Ba2NiRuO6 (P63/mmc) | r²SCAN+U | computed E_g 0.0 eV
cubic HfZr3N (#221) | MACE-MPA-0 (machine-learned potential) | cell volume per atom 19 Å3/atom
monoclinic CuFe3(PO4)4 (#6) | r²SCAN+U | effective density of states in the valence band at 300 K 5.3e+20 cm⁻³ | valence-band separation E_v1 − E_v2 within the VBM spin channel 0.01 eV | absolute VBM↑–VBM↓ separation 0.05 eV
glassy NbO (atomic ratio Nb:O = 28.6:71.4), carbon replacing oxygen, mean across sites | HSE06 (remark: this method failed its lab check; a learned potential made the glass; only 1 of 6 sites gave a value) | U_eff = E(q+1) + E(q−1) − 2E(q) at q = 0 0.91 eV | U_eff = E(q+1) + E(q−1) − 2E(q) at q = -1 -0.40 eV